r²SCAN predicts that LiV4Ru5 (P4/mmm) has a volume per atom of 13 Å³ per atom.
r²SCAN+rVV10 with HSE06 band edges predicts that P-4m2 HgCdTe2(100) [zincblende (110)] on Pnnm InS(100), fit 2 has a VBO (film relative to the substrate) of 1.18 eV and a CBO (film relative to the substrate) of -0.273 eV.
r²SCAN predicts that Hf2Fe9Ge4Si2 (R-3m) has a net magnetic moment μ of 0.5 μB per atom.
r²SCAN predicts that CaY2S4 (Pnma) (at 600 K) has an ω at 50% κph accumulation (100 nm grains) of 66 cm^-1 and an ω at 90% κph accumulation (100 nm grains) of 160 cm^-1.
r²SCAN predicts that rock salt magnesium selenide(100) (MgSe termination above MgSe) has a surface energy per unit area of 0.4 J m⁻².
r²SCAN predicts that Be3MgTe4 (P-43m) has a softest optical mode frequency at q = 0 (negative if unstable) of 82.59 cm^-1.
r²SCAN gives CuCdAlS3 (Cm) a static k value of 9.
r²SCAN+U gives SrNi2O4 (P21/m) (at 600 K) a third- to second-order force ratio F3/F2 in percent at classical thermal displacements of 21, a % of heat-carrying phonon scattering from 4ph processes of 8 and a percentage of lattice thermal conductivity from wave-like tunnelling of 23.
r²SCAN with HSE06 band edges gives a H interstitial in ZnAlAsSe (R3m) a (1+/1-) thermodynamic transition level above the valence band edge of 1.38 eV and a (1+/1-) thermodynamic transition level below the conduction band edge of 1.04 eV.
r²SCAN+rVV10 predicts that T-type diytterbium trisulfide has a S-site Vzz of -1.49 ×10²¹ V/m², a quadrupole asymmetry parameter for sulfur of 0.32, a S NQCC (absolute value) of 2.50 MHz and a highest-frequency S NQR line of 1.27 MHz.
r²SCAN+rVV10 predicts that C6H2NF5 (Cc) has an upper limit of the phonon spectrum of 3676 cm^-1, a highest zone-center longitudinal optical phonon frequency of 3676 cm^-1, a first moment of the normalized phonon density of states of 814 cm^-1, a Debye temp. (from avg. phonon frequency) of 1561 K, a largest gap in the phonon spectrum of 1868 cm^-1 and a phonon zero-point energy EZP of 151.3 meV/atom.
r²SCAN+rVV10 gives a hexagonal MoP(10-11)/monoclinic V2O5(001) stack (remark: this method failed a lab check: work of separation) a work of separation per unit area of 1.53 J m⁻².
r²SCAN+rVV10 gives Ba8As5I (I-4) an occupation n_5p per Ba atom of 6.0, a Ba 5p-band center vs. VBM (occupied states) of -13.22 eV, an occupation n_4s per As atom of 1.8, an As 4s-band center vs. VBM (occupied states) of -8.75 eV, an occupation n_4p per As atom of 5.0 and an As 4p-band center vs. VBM (occupied states) of -0.81 eV.
r²SCAN+U gives Ca3MnO4 (C2/m) a bulk/shear modulus ratio of 1.68, a longitudinal acoustic velocity of 7.67 km s⁻¹, a shear sound velocity of 4.42 km s⁻¹, an average acoustic velocity of 4.91 km s⁻¹, a T_Debye of 621 K and a lower limit of lattice thermal conductivity of 1.7 W m⁻¹ K⁻¹.
r²SCAN predicts that TlPa(BO3)2 (C2/c) has a closest B–O contact distance of 1.37 Å, a closest Pa–O contact distance of 2.17 Å and a closest Tl–O contact distance of 2.75 Å.
r²SCAN+rVV10 predicts that C18H12F4 (P-1) has a mean Bader charge on carbon atoms of 0.11 e, a mean Bader charge on hydrogen atoms of 0.07 e and a mean Bader charge on fluorine atoms of -0.69 e.
rVV10 predicts that rhenium(VI) fluoride (R-3) (on the lattice of MnF6) has a near-Fermi-level density of states (DOS, window half-width ≈ 0.2 eV) of 0.948 states/eV per atom, a degree of spin polarisation around EF of 99.93 % and a largest atomic spin magnetic moment of 0.543 μB.
r²SCAN + spin-orbit coupling predicts that Sc2Fe2Ga (Immm) has an orbital moment μL of Sc for spins parallel to the c axis of -0.004 μB and a Sc orbital moment for magnetization along the a axis of -0.002 μB.
GGA-PBEsol gives Rb2SBr4 (I4/mmm) (+4.5% shear strain between [100] and [001]) a calculated energy band gap of 1.8 eV.
r²SCAN predicts that Ca2GaTaO6 (P21/c) has a shear modulus of elasticity of 97.2 GPa, a modulus of elasticity of 248 GPa, a negative ratio of transverse to axial strain of 0.28, a volumetric mass density of 6.18 g cm⁻³, a bulk modulus (K) of 185 GPa and a universal elastic anisotropy (AU) of 0.08.
r²SCAN predicts that ScZrPtGa (Amm2) has a volume per atom of 19 Å³ per atom.
r²SCAN predicts that CuGa3P2Se2(114) (P-4m2) (CuGa3P2Se2 termination above CuGa3P2Se2) has a surface energy per unit area of 0.7 J m⁻².
r²SCAN predicts that Nb3Mo5 (Im-3m) has an absorptive part of the interband relative permittivity at 0.5 eV of 30, an absorptive part of the interband relative permittivity at 0.75 eV of 31, an absorptive part of the interband relative permittivity at 1 eV of 32, an absorptive part of the interband relative permittivity at 1.25 eV of 33, an absorptive part of the interband relative permittivity at 1.5 eV of 32 and an absorptive part of the interband relative permittivity at 2 eV of 25.
r²SCAN predicts that SrRu2Ga2C (P4/mmm) (remark: metallic, and in good metals electrons carry most of the heat) has a bulk/shear modulus ratio of 1.43, a longitudinal acoustic velocity of 5.93 km s⁻¹, a shear sound velocity of 3.57 km s⁻¹, an average acoustic velocity of 3.95 km s⁻¹, a T_Debye of 465 K and a lower limit of lattice thermal conductivity of 1.1 W m⁻¹ K⁻¹.
r²SCAN shifted to the HSE06 gap gives Ba2BeN2 (I4/mmm) a calculated blueshift of the absorption onset from the bandgap of 0.32 eV, a direct absorption edge (α = 10 μm⁻¹) of 2.66 eV, an α at 589 nm (direct transitions only) of 5.1 per μm and an ideal PCE at 0.5 μm absorber thickness (direct transitions only) of 18.3 %.
r²SCAN gives a sheet of InC12 a formation energy from the elements of 0.0 eV/atom.
r²SCAN+U gives yavapaiite-type BaMo(PO4)2 a calculated energy band gap of 1.6 eV.
r²SCAN predicts that NaTlRuF6 (P312) has a volume per atom of 18 Å³ per atom.
GGA-PBEsol predicts that the (11-20) surface of Ti2InN (R3m) (4.6 Å film) has a near-Fermi-level density of states (DOS, window half-width ≈ 0.2 eV) of 0.582 states/eV per atom.
r²SCAN gives CuGa5S8 (P-42m) a formation energy from the elements of -0.8 eV/atom.
r²SCAN predicts that titanium(II) telluride (P-6m2) has a Ti 3d contribution to N(EF) in states per eV per Ti atom of 0.48, a Te 5s contribution to N(EF) in states per eV per Te atom of 0.00 and a Te 5p contribution to N(EF) in states per eV per Te atom of 0.005.
r²SCAN predicts that Cs2HAsO4·2H2O (P21/c) has an electron effective mass mn* (density of states) of 0.49 m_0, a conduction-band effective DOS at room temperature of 8.7e+18 cm⁻³, an E_CB2 − E_CB1 of 0.57 eV, a hole effective mass mp* of 40 m_0, a mh* (DOS) of 17 m_0 and an effective density of states in the valence band at room temperature of 1.7e+21 cm⁻³.